First-principles data

[r2SCAN+rVV10 and r2SCAN] tetragonal Ba2Ca2BiSbS [I4mm, #107] (remark: signs depend on the cell's orientation): piezoelectric matrix element e15 (stress-charge form) = 0.00 C/m2, piezoelectric matrix element e31 (stress-charge form) = 0.00 C/m2, piezoelectric matrix element e33 (stress-charge form) = -0.06 C/m2
[r2SCAN+rVV10 and r2SCAN] trigonal HfSeS [P3m1, #156] (remark: signs depend on the cell's orientation): piezoelectric matrix element e15 (stress-charge form) = -0.05 C/m2, piezoelectric matrix element e22 (stress-charge form) = -0.19 C/m2, piezoelectric matrix element e31 (stress-charge form) = -0.06 C/m2, piezoelectric matrix element e33 (stress-charge form) = -0.01 C/m2
[r²SCAN] Zr3Ni4Bi2Sb2 [I-42m] (remark: signs depend on the cell's orientation): piezoelectric matrix element e14 (stress-charge form) = -0.10 C/m2, piezoelectric matrix element e36 (stress-charge form) = -0.08 C/m2
[r2SCAN+rVV10 and r2SCAN] hexagonal ordered Ba0.5Ca0.5As [P-6m2, #187] (remark: signs depend on the cell's orientation): piezoelectric matrix element e22 (stress-charge form) = -0.06 C/m2
[r²SCAN] rhombohedral CaY2ZrO6 [R3, #146] (remark: signs depend on the cell's orientation): piezoelectric matrix element e11 (stress-charge form) = -0.12 C/m2, piezoelectric matrix element e14 (stress-charge form) = 0.07 C/m2, piezoelectric matrix element e15 (stress-charge form) = -0.18 C/m2, piezoelectric matrix element e22 (stress-charge form) = -0.01 C/m2, piezoelectric matrix element e31 (stress-charge form) = -0.31 C/m2, piezoelectric matrix element e33 (stress-charge form) = -0.64 C/m2
[r2SCAN+U and HSE06] tetragonal SrLa2Fe2O7 [I4mm, #107] (remark: signs depend on the cell's orientation): piezoelectric matrix element e15 (stress-charge form) = -0.94 C/m2, piezoelectric matrix element e31 (stress-charge form) = 0.11 C/m2, piezoelectric matrix element e33 (stress-charge form) = -2.09 C/m2
[r2SCAN+U and HSE06] triclinic InCr(BF4)F2 [P1, #1] (remark: signs depend on the cell's orientation): piezoelectric matrix element e31 (stress-charge form) = -0.12 C/m2, piezoelectric matrix element e32 (stress-charge form) = -0.09 C/m2, piezoelectric matrix element e33 (stress-charge form) = -0.23 C/m2, piezoelectric matrix element e34 (stress-charge form) = -0.13 C/m2, piezoelectric matrix element e35 (stress-charge form) = 0.12 C/m2, piezoelectric matrix element e36 (stress-charge form) = 0.08 C/m2
[r²SCAN] zincblende AlP (remark: signs depend on the cell's orientation): piezoelectric matrix element e14 (stress-charge form) = 0.00 C/m2
[r²SCAN] tetragonal Ta2Ir2GaSb [I-42d, #122] (remark: signs depend on the cell's orientation): piezoelectric matrix element e14 (stress-charge form) = 0.38 C/m2, piezoelectric matrix element e36 (stress-charge form) = 0.41 C/m2
[r²SCAN] orthorhombic Sr2InGaO5 [Cmc21, #36] (remark: signs depend on the cell's orientation): piezoelectric matrix element e15 (stress-charge form) = 0.28 C/m2, piezoelectric matrix element e24 (stress-charge form) = -0.23 C/m2, piezoelectric matrix element e31 (stress-charge form) = 0.20 C/m2, piezoelectric matrix element e32 (stress-charge form) = -0.27 C/m2, piezoelectric matrix element e33 (stress-charge form) = 0.81 C/m2
[r²SCAN] orthorhombic Ba4CaCu2O6(CO3) [Amm2, #38] (remark: signs depend on the cell's orientation): piezoelectric matrix element e15 (stress-charge form) = 0.01 C/m2, piezoelectric matrix element e24 (stress-charge form) = -0.01 C/m2, piezoelectric matrix element e31 (stress-charge form) = 0.14 C/m2, piezoelectric matrix element e32 (stress-charge form) = 0.17 C/m2, piezoelectric matrix element e33 (stress-charge form) = 0.17 C/m2
[r2SCAN+rVV10 and r2SCAN] triclinic MgAl2Te3Se [P1, #1] (remark: signs depend on the cell's orientation): piezoelectric matrix element e21 (stress-charge form) = 0.00 C/m2, piezoelectric matrix element e22 (stress-charge form) = 0.03 C/m2, piezoelectric matrix element e23 (stress-charge form) = 0.02 C/m2, piezoelectric matrix element e24 (stress-charge form) = -0.02 C/m2, piezoelectric matrix element e25 (stress-charge form) = -0.11 C/m2, piezoelectric matrix element e26 (stress-charge form) = 0.00 C/m2
[r2SCAN+rVV10 and r2SCAN] monoclinic Ag2CdSiSe3S [Cm, #8] (remark: signs depend on the cell's orientation): piezoelectric matrix element e31 (stress-charge form) = -0.22 C/m2, piezoelectric matrix element e32 (stress-charge form) = 0.28 C/m2, piezoelectric matrix element e33 (stress-charge form) = 0.02 C/m2, piezoelectric matrix element e35 (stress-charge form) = -0.01 C/m2
[r²SCAN] ZnGeP2 [P-4m2] (remark: signs depend on the cell's orientation): piezoelectric matrix element e15 (stress-charge form) = 0.15 C/m2, piezoelectric matrix element e31 (stress-charge form) = 0.00 C/m2
[r²SCAN] monoclinic Bi5CuS8 [C2, #5] (remark: signs depend on the cell's orientation): piezoelectric matrix element e34 (stress-charge form) = 0.08 C/m2, piezoelectric matrix element e36 (stress-charge form) = -0.26 C/m2
[r²SCAN] rhombohedral ZnIn2TiO6 [R3, #146] (remark: signs depend on the cell's orientation): piezoelectric matrix element e11 (stress-charge form) = -0.61 C/m2, piezoelectric matrix element e14 (stress-charge form) = 0.48 C/m2, piezoelectric matrix element e15 (stress-charge form) = 1.02 C/m2, piezoelectric matrix element e22 (stress-charge form) = 0.33 C/m2, piezoelectric matrix element e31 (stress-charge form) = 2.70 C/m2, piezoelectric matrix element e33 (stress-charge form) = 3.81 C/m2